Simulation summary

formula & symmetry & functional & result \\
\hline
TaTiSr3O7 & Imm2, orthorhombic & HSE06 & sizes of the largest moments within atomic spheres (Ti) 0.43 μB \\
Pd7ZnP2 & I4/mmm & r2SCAN & shear modulus 52.4 GPa; Young's modulus 143 GPa; Poisson ratio 0.36; density 9.72 g/cm³; hydrostatic bulk modulus 171 GPa; universal anisotropy index 0.25 \\
BiAuRb2 & Cmcm, orthorhombic & HSE06 & calculated band gap 1.49 eV \\
CrW3Ta4 & P4/mmm, tetragonal & r2SCAN & reflectance (450 nm) 50 %; reflectance (550 nm) 48 %; reflectance (633 nm) 52 %; reflectance (650 nm) 53 % \\